First-principles data

Crystal; Symmetry; Theory; Result
monoclinic Be2Li10O7; No. 5; GGA-PBE; "volume of the unit cell 334.4 Å³; number of formula units Z 2"
tetragonal ordered PbSnSe1.5S0.5; No. 139; LDA; "cell volume V 416.4 Å³; number of atoms in the cell 16"
cubic Pb2Y2O7; No. 227; GGA-PBE; "unit-cell volume 1266 Å³; number of formula units Z 8; volume per atom 14.39 Å³"
tetragonal SrN2; No. 139; HSE12; "cell volume 90.58 Å³; number of atoms in the cell 6"